Simulation summary

compound	space group	case	theory	result
PtAl3	Pnma	(010) surface, 11.5 Å film	v2-sregTM	work function 3.98 eV
Zr$_2$Sb$_2$O$_7$	C2/c	-	r2SCAN meta-GGA	volume 13.5 Å³ per atom
triclinic BeCdGeS₃O	P1, triclinic	+1% biaxial strain in the (010) plane	HSE06 hybrid DFT	calculated smallest direct gap 3.094 eV
C3H4BrN3O3Pb	Pna21	-	r2SCAN+rVV10	mean electron mass 8.30 electron masses